- Y (β, body-centered cubic, Im-3m, 2 atoms per cell, above 1478 °C): unit-cell volume (measured) 68.92 Å³, or 34.46 Å³ per atom